DFT results

Task: estimate the r²SCAN result for tetragonal AlIn₅ in I4/mcm, tetragonal.
Answer: E_coh per atom 2.54 eV atom⁻¹, Fermi-level density of states 0.44 per eV per atom, unrenormalised electronic heat capacity coefficient 6.24 mJ/(mol K²) and ρ 6.52 g/cm3

Q: What does r²SCAN give for tetragonal Mn₄Nb₃Ti in P4/mmm, tetragonal?
A: The E_coh per atom is 4.63 eV atom⁻¹, the Fermi-level density of states is 0.47 per eV per atom, the unrenormalised electronic heat capacity coefficient is 8.96 mJ/(mol K²) and the ρ is 8.15 g/cm3.